orthorhombic C1 O6 Si2 in Ima2 by r2SCAN+rVV10 -> mass density 2.46 g/cm³, ΔE vs. competing phases 14 meV atom⁻¹, cohesive energy 6.31 eV atom⁻¹
amorphous As₁₉Ge₂₆Sn₅Te₅₀ by r2SCAN+rVV10 (remark: a learned potential made the glass) -> ρ 5.35 g/cm³
amorphous Si₀.₉Y₀.₁O₁.₉₅ by a learned potential -> ρ 2.452 g/cm³, atomic density (N) 66.619 atoms/nm³, coordination number averaged over all cations 4.191
Na2POF5 in Imm2 by GGA-PBEsol -> mass density 2.339 g/cm³, average nearest-neighbor distance ⟨dNN⟩ 1.771 Å, b 7.205 Å, mean first-shell distance ⟨R⟩ for the Na site 2.217 Å
tetragonal Fe4 Ge1 Si1 Ti2 in P4/nmm, (2,2) superlattice by HSE -> mass density 7.659 g/cm³, average nearest-neighbor distance ⟨dNN⟩ 2.448 Å, a-axis length 4.006 Å, c-axis lattice parameter 11.34 Å, average bond length from Ge to its 8 closest atoms 2.467 Å, average bond length from Si to its 8 closest atoms 2.442 Å
trigonal Cd4 Mg1 S6 Zn1 in P3m1 by r²SCAN -> mass density 4.227 g/cm³, average nearest-neighbor distance ⟨dNN⟩ 2.468 Å, a-axis length 4.071 Å, c-axis lattice parameter 20.02 Å, average of the 4 shortest interatomic distances from the S site 2.498 Å
MgSiO3 in R3c by r²SCAN -> mass density 3.99 g/cm³, cohesive energy 5.83 eV atom⁻¹ [observed: MgSiO3 (enstatite, Pbca): density 3.2 g/cm³ (298 K)]
monoclinic B1 Ba1 Se4 Y1 in P2₁/m by r2SCAN+rVV10 -> mass density 5.26 g/cm³
cubic O1 S4 Sn1 Sr3 in Pa3̄ by r²SCAN -> mass density 3.98 g/cm³, ΔE vs. competing phases 22 meV atom⁻¹, cohesive energy 4.61 eV atom⁻¹
orthorhombic Fe3 O8 Pa1 in Cmmm by r2SCAN+U -> mass density 6.33 g/cm³, ΔE vs. competing phases 160 meV atom⁻¹
monoclinic B2 Li2 Se5 in C2/c by r2SCAN+rVV10 -> mass density 4.34 g/cm³, ΔE vs. competing phases -26 meV atom⁻¹, cohesive energy 3.88 eV atom⁻¹
tetragonal La4 Pb1 Se3 in I4/mmm by r²SCAN -> mass density 6.76 g/cm³, ΔE vs. competing phases 2 meV atom⁻¹, cohesive energy 5.17 eV atom⁻¹, DOS(EF) 0.42 per eV per atom
rhombohedral Nd1 Sb1 Ti5 in R3m, spin-paired calculation by r²SCAN -> mass density 5.64 g/cm³, DOS(EF) 1.485 per eV per atom
Na5Mn3Sb2O10 in P1 by r2SCAN+U -> mass density 4.72 g/cm³, ΔE vs. competing phases 68 meV atom⁻¹
rhombohedral Al1 Ga1 Se2 Si2 in R3̄m by r2SCAN+rVV10 -> mass density 3.69 g/cm³, ΔE vs. competing phases 19 meV atom⁻¹, cohesive energy 4.14 eV atom⁻¹
Fe6IrSi in P4/mmm by r²SCAN -> mass density 9.54 g/cm³, ΔE vs. competing phases 72 meV atom⁻¹, cohesive energy 5.11 eV atom⁻¹, DOS(EF) 0.77 per eV per atom